r2SCAN+rVV10 run on Ti3ZnN (Cmcm) finished: total magnetic moment = 0.00 μB/formula unit
PBE+U run on MnV2O6 (C2/m) (remark: the magnetic order is undecided) finished: total spin moment per formula unit = 5.00 μB
HSE06 run on NaLi2NbO4 (Pnma) finished: total magnetic moment = 0.00 μB per formula unit
r2SCAN+rVV10 run on NbCo3 (P63mc) finished: magnetic moment per formula unit = 4.78 μB
r²SCAN run on Ti3V2Ga3 (P63/mcm) finished: M_tot per f.u. = 0.00 μB
OFR2 run on L12 CrNi3 finished: magnetic moment = 2.21 μB per formula unit
r²SCAN run on LiAgF4 (I4/mcm) finished: net magnetic moment = 0.00 μB per formula unit
PBE+U run on Tl2LiFeF6 (P-3m1) (remark: another spin order may be lower) finished: magnetic moment = 5.0 μB/formula unit
r2SCAN+rVV10 run on TaTe4 (P4/mcc) finished: total spin moment = 0.00 μB per formula unit
r2SCAN+U run on colquiriite-type LiCaFeF6 (remark: the magnetic order is undecided) finished: total magnetic moment = 0.00 μB/formula unit
HSE06 run on Ba3InSe4Cl (I4/mcm) finished: total spin moment = 0.00 μB per formula unit
PBE run on CuBrCl5 (P-1) finished: M_tot per f.u. = 0.00 μB
MGGAC run on NpPt2Ge2 (I4/mmm) (remark: not the ground state) finished: magnetic moment per formula unit = 4.48 μB
r²SCAN run on RbLiO (Cmce) finished: net moment per formula unit = 0.00 μB
PBE+D3(BJ) run on VPtS2Se2 (Pm) (remark: another spin order may be lower) finished: magnetic moment = 0.96 μB per formula unit
optB88-vdW run on Fe2PtPd3Ir2 (Pmmm) (remark: another spin order may be lower) finished: magnetic moment per formula unit = 7.88 μB
r²SCAN run on Li6PbCd2O6 (R-3) finished: total magnetic moment per formula unit = 0.00 μB
r²SCAN run on CaNb2O6 (Pnma) finished: magnetic moment = 0.00 μB per formula unit
r2SCAN+D4 run on Ge2As2Te5 (P-3m1) finished: total spin moment = 0.00 μB per formula unit
r²SCAN run on Fe2Rh5Cu (I4/mmm) finished: M_tot per f.u. = 9.31 μB
r²SCAN run on Ca2ScCoO5 (Ima2) finished: magnetic moment = 0.00 μB/formula unit
PBE run on Fe5Rh4Ni (P4/m) (remark: another spin order may be lower) finished: total magnetic moment per formula unit = 20.36 μB
r²SCAN run on Ta3W4C2 (I4/mmm) finished: magnetic moment = 0.00 μB/formula unit
r²SCAN run on URuB4 (Cmmm) finished: net magnetic moment = 0.00 μB per formula unit